DFT results

formula & symmetry & functional & remark & result \\
\hline
BaBOF3 & Ama2 & r2SCAN meta-GGA & - & magnetic moment per formula unit 0.00 μB \\
Sr2RhSe3F & P2_1/c & r2SCAN meta-GGA & - & net moment 0.00 μB/formula unit \\
Fe2O(PO4) & C2/c & r2SCAN+U & - & total spin moment per formula unit 0.00 μB \\
CoHf2Se6 & P-31m & r2SCAN+rVV10 & - & net moment per formula unit 0.00 μB \\
TiAsTe & Immm & rev-vdW-DF2 & - & net moment per formula unit 0.00 μB \\
CoAgAl2 & P4/mmm & r2SCAN meta-GGA & other calculations of this phase find no net moment & total magnetic moment 0.64 μB per formula unit \\
Cu4In4PTe7 & F-43m & r2SCAN meta-GGA & - & total spin moment per formula unit 0.00 μB \\
Co4Sb9As3 & R-3 & r2SCAN+rVV10 & - & net moment 0.00 μB/formula unit \\
Fe5Co3Ni2 & Cmmm & DFT-LDA & another spin order may be lower & total magnetic moment 19.55 μB/formula unit \\
Mg2SnO4 & Pbam & r2SCAN meta-GGA & - & total spin moment 0.00 μB/formula unit \\
TiPdAl & Cmcm & DFT (PBE) & - & magnetic moment per formula unit 1.01 μB \\
Sm6IrO12 & R-3 & r2SCAN0 & another spin order may be lower & total magnetic moment per formula unit 31.00 μB \\
Li4Mn3NiO8 & C2/m & r2SCAN meta-GGA & another spin order may be lower & net moment 12.99 μB per formula unit \\
BC7 & P6_3/mmc & r2SCAN+D4 & - & net moment 0.00 μB/formula unit \\
ScTiFe4 & F-43m & HSE12s & doubtful & net moment 7.22 μB per formula unit \\
Mg2Rh4GaGe & P4/mmm & r2SCAN meta-GGA & - & magnetic moment 0.00 μB per formula unit \\
Fe7Co & Im-3m & r2SCAN meta-GGA & - & magnetic moment per formula unit 20.19 μB \\
LaAu2Sn & P63/mmc & r2SCAN meta-GGA & - & net moment 0.00 μB/formula unit \\
BiMnRhSe4 & Imma & r2SCAN+rVV10 & - & net magnetic moment 0.00 μB/formula unit \\
KVHFBr2 & Pmmm & optB88-vdW & another spin order may be lower & net magnetic moment per formula unit 2.00 μB \\
MgCrMoO6 & Cm & r2SCAN-L & another spin order may be lower & magnetic moment per formula unit 2.00 μB \\
InB3O6 & C2 & r2SCAN meta-GGA & - & net magnetic moment per formula unit 0.00 μB \\
CuMoO4-III & - & r2SCAN meta-GGA & not the ground state; doubtful: two programs disagree under PBEsol & total spin moment 1.00 μB/formula unit \\
NpGe2Si & P4/mmm & r2SCAN meta-GGA & - & magnetic moment per formula unit 0.00 μB \\